First-principles data

formula	space group	system	functional	remark	result
C$_{14}$H$_{10}$O$_{2}$N$_{2}$Br$_{2}$	P$\bar{1}$, No. 2	-	r²SCAN+SOC	-	VB spin splitting 0.00 meV; coefficient α of the SOC-induced valence-band spin splitting 0.00 eV Å; spin-orbit-induced spin splitting in the conduction band 0.00 meV; linear spin-splitting coefficient of the conduction band 0.00 eV Å
HgBeS$_{2}$	Pna2$_{1}$, No. 33	lithium replacing beryllium, at the allowed chemical potentials that minimize its formation energy	r²SCAN with HSE06 band edges	further charges may be stable	defect formation energy E^f for a mid-gap Fermi level 0.24 eV
alpha-MnSe	Fm-3m	-	r²SCAN+SOC	not the ground state	magnetic moment 2.50 Bohr magnetons per atom
TiV	P4/nmm, No. 129	-	r2SCAN	-	bare Drude plasma energy 3.87 eV; lowest plasmon frequency 9.20 eV; solar absorptance of an opaque sample 43 %; light transmittance τ$_{v}$ of a 10 nm layer 24 %; average imaginary part of the interband relative permittivity (800–2500 nm) 34
DyRbSe2	R-3m	-	MACE-MPA-0 (machine-learned potential)	without LO-TO splitting	ω$_{max}$(Γ) 167 cm^-1
BaNiIr$_{2}$	R$\bar{3}$m, No. 166	-	r2SCAN	-	magnetic moment 0.00 Bohr magnetons per atom
La2CuAu4Al3	P-4m2	-	r2SCAN	-	B$_{0}$ 102 GPa
LaCoIn$_{2}$	Cmcm, No. 63	-	r2SCAN	-	elastic constant C$_{11}$ 122 GPa; elastic constant C$_{12}$ 43.7 GPa; elastic constant C$_{13}$ 66.2 GPa; elastic constant C$_{22}$ 109 GPa; elastic constant C$_{23}$ 53.7 GPa; elastic constant C$_{33}$ 85.6 GPa